Calculations on silver(111)/magnesium tungstate (010) with r2SCAN+rVV10 with HSE06 band edges yield a Φ$_{Bn}$ of 1.05 eV.
With DFT-r2SCAN, we obtain for NiPd$_{3}$Sb$_{2}$ [Cmc2$_{1}$, #36] an unscreened free-electron (Drude) plasma energy of 3.27 eV, a smallest principal Drude plasma energy ħω_p of 3.17 eV, a lowest plasmon energy of 16.69 eV, a localized surface plasmon resonance quality factor −ε$_{1}$/ε$_{2}$ at 633 nm of 0.27, a solar absorptance of an opaque sample of 39 % and a visible light transmittance of a 10 nm film of 25 %.
Calculations on MnTi(SO$_{4}$)$_{3}$ [R3c, #161] with r2SCAN+U yield an E_above_hull of 0.0 meV atom⁻¹ and a calculated density of 2.76 g/cm^3.
With DFT-HSE06, we obtain for Ca$_{2}$Ta$_{2}$O$_{7}$ (calcium pyrotantalate) [Fd$\bar{3}$m, #227] a calculated E$_{g}$ (direct) of 3.85 eV, a calculated density of 6.48 g/cm^3 and an energy relative to competing phases of 14 meV atom⁻¹.